Calculated properties

compound, symmetry, functional, one-shot GW bandgap before subtracting the exciton binding energy [eV]
wolframite InTaO4, P2/c, "G0W0@r2SCAN, before the exciton", 5.71